Calculated properties

La1 Rh1 S3(101) surface [Pnma] (top layer S, then La, from the bulk band edges) was studied in HSE06 hybrid DFT, where its surface electron affinity equals 4.30 eV. Ge1 Na1 P1 [P3m1] was studied in r2SCAN meta-GGA, where its electron effective mass equals 0.27 m_e. Cd2Ge2AsP3 [C2] was studied in r2SCAN meta-GGA (remark: without LO-TO splitting), where its highest zone-center phonon equals 375 cm-1. Bi3 P1 Rh4 S4 [R3] was studied in r2SCAN meta-GGA, where its electron effective mass equals 0.46 m_e.